Calculated properties

r2SCAN+rVV10 run on LaAu2Bi (space group P63/mmc, #194) finished: color coordinate L* = 75, CIELAB red-green coordinate a* = 6, b* coordinate in CIELAB colour space = -1, chroma C* = 6
r²SCAN run on La3Pt2Au4 (space group C2/m, #12) finished: color coordinate L* = 69, CIELAB red-green coordinate a* = 5, b* coordinate in CIELAB colour space = -4, chroma C* = 6
r²SCAN run on Sc4P3Te (space group P63/mmc, #194) finished: color coordinate L* = 68, CIELAB red-green coordinate a* = -2, b* coordinate in CIELAB colour space = -4, chroma C* = 4
r²SCAN run on TiRuPt (space group Amm2, #38) finished: color coordinate L* = 83, CIELAB red-green coordinate a* = 0.00, b* coordinate in CIELAB colour space = 0.00, chroma C* = 0.00
r²SCAN run on Ag6Zn6Bi (space group Immm) finished: color coordinate L* = 88, CIELAB red-green coordinate a* = 1, b* coordinate in CIELAB colour space = -1, chroma C* = 1
r2SCAN+rVV10 run on Sm2Te5 (space group Cmcm, #63) finished: color coordinate L* = 64, CIELAB red-green coordinate a* = 23, b* coordinate in CIELAB colour space = 0.00, chroma C* = 23
r²SCAN run on VNi5Zn2 (space group I4/mmm) finished: color coordinate L* = 87, CIELAB red-green coordinate a* = -2, b* coordinate in CIELAB colour space = 1, chroma C* = 2
r²SCAN run on Pd2AuZn3 (space group P4/mmm, #123) finished: color coordinate L* = 85, CIELAB red-green coordinate a* = 5, b* coordinate in CIELAB colour space = 17, chroma C* = 18
r²SCAN run on YIrGe (space group Pnma, #62) finished: color coordinate L* = 71, CIELAB red-green coordinate a* = -2, b* coordinate in CIELAB colour space = 1, chroma C* = 3
r²SCAN run on Pd3CuGa (space group Cmcm) finished: color coordinate L* = 80, CIELAB red-green coordinate a* = 1, b* coordinate in CIELAB colour space = 6, chroma C* = 6
r²SCAN run on La2Mg4RhCu (space group Amm2, #38) finished: color coordinate L* = 82, CIELAB red-green coordinate a* = 0.00, b* coordinate in CIELAB colour space = 3, chroma C* = 3
r²SCAN run on FeRuAl2 (space group P4/mmm, #123) finished: color coordinate L* = 80, CIELAB red-green coordinate a* = 2, b* coordinate in CIELAB colour space = 8, chroma C* = 8